1. Ti3CBi (#63): r2SCAN elastic constant (C11) 210 GPa, elastic constant (C12) 101 GPa, elastic constant (C13) 87.2 GPa, elastic constant (C22) 112 GPa, elastic constant (C23) 103 GPa, elastic constant (C33) 254 GPa